Computed values

r2SCAN run on HoCd2 (space group P6/mmm) finished: width of the hyperbolic region = 0.00 eV, average interband contribution to Im(ε) in the 800–2500 nm range = 18
r2SCAN+rVV10 run on SrTeSe2 (space group Cmc2_1) finished: E_hull = 63 meV/atom, cohesive energy (E_coh) = 3.62 eV atom⁻¹, mass per unit volume = 4.95 g/cm^3, ΔE_f with SOC = -1.152 eV atom⁻¹
HSE06+D3 run on ZnF2 (space group P-3m1) finished: magnetic moment per atom = 0.0 Bohr magnetons per atom
r2SCAN run on NaEuMo2O8 (sodium europium molybdate) (space group I-4) finished: second-order elastic constant C11 = 141 GPa, second-order elastic constant C12 = 58.9 GPa, second-order elastic constant C13 = 44.8 GPa, second-order elastic constant C33 = 123 GPa, second-order elastic constant C44 = 31.4 GPa, second-order elastic constant C66 = 44.5 GPa
SCAN run on LiTaO2 (space group P63/mmc) finished: mass per unit volume = 9.73 g/cm^3
r2SCAN run on CuGaF6 (space group R-3), for T = 300 K finished: phonon frequency below which 50% of the heat is carried for a grain size of 100 nm = 97 cm⁻¹, phonon frequency below which 90% of the heat is carried for a grain size of 100 nm = 214 cm⁻¹
r2SCAN run on Pd3Cu2Au3 (space group Pmmm) finished: DOS at the Fermi level (SOC included) = 0.37 per eV per atom
r2SCAN run on Cs2NaNbOF5 (space group I4mm), uniaxially strained by +0.5% along [110] finished: D(E) averaged from about 0.2 eV below to about 0.2 eV above E_F = 0.547 states/eV per atom, strain energy = 0.002 meV/atom, uniaxial tensile stress (negative in compression) = 0.233 GPa
r2SCAN run on GdNi2As2 (space group I4/mmm) finished: CIE 1976 lightness = 75, a* = 2, b* (CIELAB color) = 8, chroma C* = 9
r2SCAN run on Pr2O2Se (praseodymium oxyselenide) (space group P-3m1) (remark: 4f levels left out) finished: E_hull = 0.0 meV/atom, mass per unit volume = 6.47 g/cm^3 [observed: density = 6.65 g/cm³ (hexagonal)]
r2SCAN+U run on MgNi2O4 (space group I41/a) finished: magnetization = 0.34 T
r2SCAN run on TaV2Rh (space group P42/mmc) finished: absorption cross section per unit volume of a small sphere in water from 400 to 700 nm = 10 μm²/μm³, absorption cross section per unit volume of a small sphere in water from 700 to 1350 nm = 2.6 μm²/μm³
r2SCAN run on ScTiCu (space group P4/nmm) finished: main component V_zz of the EFG tensor at Sc = -3.01 ×10²¹ V/m², asymmetry parameter η of the Sc EFG tensor = 0.00, modulus of the scandium nuclear quadrupole coupling e²Qq/h = 16.0 MHz, maximum scandium nuclear quadrupole resonance (NQR) frequency = 3.43 MHz, main component V_zz of the EFG tensor at Ti = 2.49 ×10²¹ V/m², asymmetry parameter η of the Ti EFG tensor = 0.00
r2SCAN+rVV10 run on Ta2GaC(0001)/ZnSe(110) (remark: this method failed a lab check: work of separation) finished: separation work = 2.41 J m⁻²
r2SCAN run on TiNbZnIn (space group Pmmm) finished: main component V_zz of the EFG tensor at In = -14.3 ×10²¹ V/m², asymmetry parameter η of the In EFG tensor = 0.24, modulus of the indium nuclear quadrupole coupling e²Qq/h = 267 MHz, maximum indium nuclear quadrupole resonance (NQR) frequency = 44.3 MHz
r2SCAN run on Ag2CdSiTeSe3 (space group Cm) finished: volume per atom = 27 Å^3/atom